With r2SCAN meta-GGA, we obtain for Ta4MnSi (space group P4/mcc) a cell volume (12 atoms) of 194.8 Å³.